First-principles data

Ba6SbP3 (space group P21/m)
functional: r2SCAN+rVV10
conventional cell volume (20 atoms): 795.2 Å³
volume per atom: 39.76 Å³

Mo3Al (space group Immm)
functional: r2SCAN
conventional cell volume: 122.9 Å³
number of atoms in the cell: 8
volume per atom: 15.36 Å³